Computed values

ordered PbS₀.₂₅Se₀.₅Te₀.₂₅ (space group Cmmm, orthorhombic) by r2SCAN → unit cell volume (16 atoms) 480.0 Å³, volume per atom 30.00 Å³
Ga4Al3N7 (space group Imm2) by PET-OMAD-S (machine-learned potential) → conventional cell volume 307.9 Å³, number of formula units Z 2, volume per atom 11.00 Å³
CuPt₃Co₄O₈ (space group R-3m, rhombohedral) by PET-OMAD-S (machine-learned potential) → cell volume V (hexagonal axes, Z = 3) 476.6 Å³
rhombohedral GeTe by PW91 → cell volume (hexagonal axes, Z = 3) 169.3 Å³